r²SCAN run on W2PdPt5 [C222] finished: unit cell volume = 242.9 Å³, number of formula units Z = 2
r²SCAN run on LiMg2Ga [Fm-3m] finished: unit cell volume = 289.6 Å³, number of atoms in the cell = 16, volume per atom = 18.10 Å³